First-principles data

orthorhombic zinc monoarsenide | PET-OMat-S (machine-learned potential) | unit cell volume: 322.1 Å³ | number of atoms in the cell: 16
Ba2SrBiN (Amm2) | r²SCAN+rVV10 | unit cell volume (Z = 2): 318.0 Å³
NaGaSe₂ (Ibam, #72) | r²SCAN+D3(BJ) | unit cell volume: 357.9 Å³ | number of formula units Z: 4 | volume per atom: 22.37 Å³
Mg₄TaN₄ (C2/m, #12) | r²SCAN | unit cell volume (108 atoms): 1295 Å³
LaPd2Al (R-3m) | LDA | unit cell volume (hexagonal axes, 12 atoms): 236.9 Å³
1T-tantalum carbosulfide | r²SCAN+rVV10 | unit cell volume (5 atoms): 79.95 Å³
Ba₂SrAs₂ (P3̄m1, #164) | HSE12 | unit cell volume: 181.5 Å³ | number of formula units Z: 1 | volume per atom: 36.31 Å³
TaGe (Fm-3m) | SevenNet-0 (machine-learned potential) | unit cell volume: 139.0 Å³ | number of atoms in the cell: 8